First-principles data

CoCr2Rh9 (P4/mmm) by r2SCAN + spin-orbit coupling → total spin magnetisation (μ₀M_spin) 0.05 T
MnCo5 (C2/m) by r2SCAN + spin-orbit coupling → total spin magnetisation (μ₀M_spin) 2.20 T
B3Co10V (Fm-3m) by r2SCAN + spin-orbit coupling → total spin magnetisation (μ₀M_spin) 0.91 T
Fe5Zn2Al (I4/mmm) by r2SCAN + spin-orbit coupling → total spin magnetisation (μ₀M_spin) 1.48 T
TiNi14Zn (P4/mmm) by r2SCAN + spin-orbit coupling → total spin magnetisation (μ₀M_spin) 0.52 T
Co2Ni5 (C2/c) by r2SCAN + spin-orbit coupling → total spin magnetisation (μ₀M_spin) 1.16 T
CoFe3Sc2 (P63/mmc) by r2SCAN + spin-orbit coupling → total spin magnetisation (μ₀M_spin) 0.92 T
AuNi2Pd6 (C2/m) by r2SCAN + spin-orbit coupling → total spin magnetisation (μ₀M_spin) 0.32 T
Fe3Ni2Pd3 (Pmmm) by r2SCAN + spin-orbit coupling → total spin magnetisation (μ₀M_spin) 1.35 T
Cr2S4Ti (C2/m) by r2SCAN + spin-orbit coupling → total spin magnetisation (μ₀M_spin) 0.75 T
Fe5Pt6Ga (Immm) by r2SCAN + spin-orbit coupling → total spin magnetisation (μ₀M_spin) 1.26 T
As2BaCuMn (I-4m2) by r2SCAN + spin-orbit coupling → total spin magnetisation (μ₀M_spin) 0.42 T
MnNi5Te (P4/mmm) by r2SCAN + spin-orbit coupling → total spin magnetisation (μ₀M_spin) 0.76 T
CrNi15Sb4 (P4/mmm) by r2SCAN + spin-orbit coupling → total spin magnetisation (μ₀M_spin) 0.19 T
Pt2Rh (I4/mmm) by r2SCAN + spin-orbit coupling → total spin magnetisation (μ₀M_spin) 0.45 T
BiMn4Se8 (R-3m) by r2SCAN + spin-orbit coupling → total spin magnetisation (μ₀M_spin) 0.56 T